{"formula": "Sc₂NbPt₆Ni₃", "sg": "#12", "xc": "DFT (PBEsol)", "unit cell volume (Z = 2) [Å³]": 345.0}
{"formula": "CrNi₃", "sg": "#166", "xc": "PET-OMat-S (machine-learned potential)", "cell volume V (hexagonal axes) [Å³]": 398.6, "number of atoms in the cell": 36}
{"formula": "zinc blende SiGe", "xc": "GFN1-xTB (tight binding)", "volume of the conventional unit cell [Å³]": 185.2, "number of formula units Z": 4}
{"formula": "YMgO₂F", "sg": "#160", "xc": "DFT (r2SCAN)", "unit cell volume (hexagonal axes) [Å³]": 194.4, "number of atoms in the cell": 15}
{"formula": "W₂Si", "sg": "#123", "xc": "DFT (r2SCAN)", "unit cell volume [Å³]": 176.3, "number of formula units Z": 4}
{"formula": "Zr₃Ag₂Ga₄", "sg": "#12", "xc": "DFT (r2SCAN)", "unit cell volume (18 atoms) [Å³]": 325.3}
{"formula": "Ba₂Ag₂AsSb", "sg": "#38", "xc": "DFT (r2SCAN)", "conventional cell volume [Å³]": 358.2, "number of atoms in the cell": 12}
{"formula": "TaWCu₂", "sg": "#6", "xc": "hybrid DFT (HSE06)", "conventional cell volume [Å³]": 57.59, "number of atoms in the cell": 4, "volume per atom [Å³]": 14.40}
{"formula": "Sr6Sn2NF", "sg": "Fm-3m", "xc": "r²SCAN+rVV10", "unit-cell volume (40 atoms) [Å³]": 1119, "volume per atom [Å³]": 27.98}
{"formula": "Fe₂Ga₂Te₅", "sg": "#164", "xc": "BEEF-vdW", "remark": "not the ground state; doubtful: the cell isn't fully relaxed", "unit cell volume (Z = 1) [Å³]": 254.7, "volume per atom [Å³]": 28.30}
{"formula": "Sr₂MgB₂O₆", "sg": "#12", "xc": "MACE-MPA-0+D3(BJ) (machine-learned potential)", "volume of the unit cell (Z = 2) [Å³]": 252.5, "volume per atom [Å³]": 11.48}
{"formula": "RbNiH", "sg": "#63", "xc": "hybrid DFT (HSE06)", "remark": "doubtful: the cells may be in different spin or electronic states, so their differences needn't come from the stated change", "cell volume [Å³]": 278.2, "number of atoms in the cell": 12}
{"formula": "CaRh₆P₄", "sg": "#187", "xc": "DFT (r2SCAN)", "volume of the unit cell [Å³]": 155.0, "number of atoms in the cell": 11}
{"formula": "Ti₄CdC₂P", "sg": "#187", "xc": "PET-OMat-S (machine-learned potential)", "volume of the conventional unit cell (Z = 1) [Å³]": 111.4}
{"formula": "TiMoC", "sg": "#156", "xc": "r²SCAN+SOC", "unit cell volume (3 atoms) [Å³]": 37.64, "volume per atom [Å³]": 12.55}
{"formula": "Ti₂NiSi₂", "sg": "#12", "xc": "DFT (r2SCAN)", "conventional cell volume [Å³]": 276.4, "number of atoms in the cell": 20}